Computed values

crystal & space group & functional & remark & result \\
\hline
Re2Cs3SF10 & I4/mmm, tetragonal & r²SCAN & - & magnetic moment per formula unit 0.00 μB \\
magnetite (Fe3O4) & Fd-3m, cubic & PBE & - & magnetic moment 4.00 μB per formula unit \\
PbAg7F12 & Cm, monoclinic & r²SCAN & - & net moment per formula unit 3.0 μB \\
CaMgCo2Si2 & P-3m1 & SCAN+rVV10 & another spin order may be lower & total spin moment per formula unit 1.09 μB \\
RbBa2N15 & P2/c, monoclinic & r²SCAN & - & net moment per formula unit 0.00 μB \\
SnHgAg2Se3S & Cm, monoclinic & r2SCAN+rVV10 & - & magnetic moment 0.00 μB per formula unit \\
Nb3MnSe8 & P-6m2, hexagonal & r2SCAN+rVV10 & - & net magnetic moment 2.59 μB per formula unit \\
Fe2Pt5Ni3 & C2/m & r²SCAN & another spin order may be lower & net moment 10.51 μB/formula unit \\
Nd2BeO4 & Pna21 & r²SCAN & 4f moments left out & total magnetic moment per formula unit 0.00 μB \\
Fe2NiGa & F-43m & optB88-vdW & - & net moment 4.77 μB/formula unit \\
6H-TiBaO3 & - & HSE06 & - & magnetic moment 0.00 μB/formula unit \\
FeNiAs4 & P21/c & r²SCAN & - & magnetic moment 0.00 μB per formula unit \\
Ge3TeSe2 & P3m1, trigonal & r2SCAN+rVV10 & - & net magnetic moment per formula unit 0.00 μB \\
ZrSrSi & Pmmn, orthorhombic & r²SCAN & the magnetic order is undecided & net moment per formula unit 0.13 μB \\
Al8NiCoPt2Ru4 & I4/mmm, tetragonal & PBEsol+SOC & another spin order may be lower & net moment 0.52 μB per formula unit \\
Mn2Cu2GeS5 & C2, monoclinic & r²SCAN & - & net magnetic moment per formula unit 0.00 μB \\
CrKFr2Cl6 & Fm-3m, cubic & r2SCAN+U+rVV10 & - & net magnetic moment 0.00 μB per formula unit \\
InHf2C MAX phase & - & PBEsol & - & net magnetic moment per formula unit 0.00 μB \\
V2SeTe & C2/m, monoclinic & PBEsol & another spin order may be lower & net magnetic moment 3.29 μB per formula unit \\
CrTaZr & Imma, orthorhombic & r²SCAN & - & net moment 0.00 μB/formula unit \\
Hf3C2As & P63/mmc & r2SCAN+rVV10 & - & total spin moment 0.00 μB per formula unit \\
MnCsGe2Br8 & P-1, triclinic & r2SCAN+U+rVV10 & - & magnetic moment 4.00 μB per formula unit \\
VBiSe4 & P-6m2, hexagonal & LDA & another spin order may be lower & magnetic moment 0.90 μB/formula unit \\
WZr2N4 & P63/m, hexagonal & HSE06 & - & net magnetic moment 0.00 μB per formula unit \\
WV6Se10S4 & R3, rhombohedral & r2SCAN+rVV10 & the magnetic order is undecided & total spin moment 5.96 μB/formula unit \\
AuGdOSe & P4/nmm, tetragonal & HSE06 & another spin order may be lower & net moment per formula unit 7.0 μB \\
MnKP & P4/nmm, tetragonal & PW91 & not the ground state & net moment 1.63 μB/formula unit \\
TiCs2F6 & P-3m1, trigonal & HSEsol & - & total magnetic moment 0.00 μB per formula unit \\
Co4DyB4 & P42/nmc, tetragonal & r²SCAN & 4f moments left out; the magnetic order is undecided & total spin moment per formula unit 0.00 μB \\
MnCu6La4S10 & P-1, triclinic & PBE+D3 & D3 may have made this false; in its own antiferromagnetic order & total magnetic moment per formula unit 0.00 μB \\
Nb2CS MAX phase & P63/mmc, hexagonal & LDA & - & total spin moment per formula unit 0.00 μB \\
orthorhombic MgSiN2 & Pna21, orthorhombic & HSE06 & - & magnetic moment 0.00 μB/formula unit \\